Crystal; Functional; Separation work [J m-2]; Shortest film–substrate distance [Å]; Interfacial dipole [eV]
CaMnO₃(010) on a NaNO₃(10-11) substrate; r²SCAN+rVV10; 0.75; 1.98; 1.09